Calculations on Cs3BiCl6 (space group R-3c) with r2SCAN+rVV10 yield a density of 3.51 g/cm³, an energy above competing phases of 21 meV/atom and a cohesive energy of 3.23 eV/atom. Experiment gives Cs3BiCl6 (C2/c) a density of 3.64 g/cm³ (298 K). Calculations on Cs2BeF4 (space group Pnma) with r2SCAN yield a density of 4.35 g/cm³, an energy above competing phases of -39 meV/atom and a cohesive energy of 4.53 eV/atom. With PBE, we obtain for FrFeCoAs2 (space group P4/nmm) a density of 7.06 g/cm³ and a states at Fermi level of 0.47 per eV per atom. Calculations on K2AgSb (space group Cmcm) with r2SCAN+rVV10 yield a density of 3.83 g/cm³, an energy above competing phases of -25 meV/atom and a cohesive energy of 2.43 eV/atom. Calculations on B2SeS (space group R-3m) with r2SCAN+rVV10 yield a density of 3.68 g/cm³, an energy above competing phases of 38 meV/atom and a cohesive energy of 4.92 eV/atom. Calculations on PbTiS2 (space group R-3m) with PBEsol yield a density of 6.22 g/cm³ and a states at Fermi level of 0.53 per eV per atom. Calculations on In2GaN3 (space group P-3m1) with PBEsol yield a density of 8.249 g/cm³, a mean distance to the nearest neighbour of 2.231 Å, a lattice constant a of 3.184 Å, a lattice constant c of 7.827 Å and a mean distance from the Ga site to its 6 nearest neighbours of 2.175 Å. With r2SCAN, we obtain for LiDySb2 (space group P4/nmm) a density of 7.02 g/cm³, an energy above competing phases of 22 meV/atom and a states at Fermi level of 0.20 per eV per atom. Calculations on Rb4RaU3O12 (space group Amm2) (spin polarization neglected) with r2SCAN+rVV10 yield a density of 6.60 g/cm³ and a cohesive energy of 5.86 eV/atom. With r2SCAN, we obtain for Sr2AsI (space group R-3m) a density of 4.33 g/cm³, an energy above competing phases of -60 meV/atom and a cohesive energy of 3.63 eV/atom. Calculations on K2MgSiS4 (space group I-42m) with r2SCAN+rVV10 yield a density of 2.35 g/cm³, an energy above competing phases of 26 meV/atom and a cohesive energy of 3.98 eV/atom. With r2SCAN, we obtain for BaPdHg (space group P-6m2) a density of 8.45 g/cm³, an energy above competing phases of 10 meV/atom, a cohesive energy of 2.82 eV/atom and a states at Fermi level of 0.38 per eV per atom.